Calculated properties

When a neutral Te interstitial in Cd5HgSeTe5 [P3m1] (36-atom cell, from the pure elements) is calculated with r2SCAN, the E_f is 1.21 eV.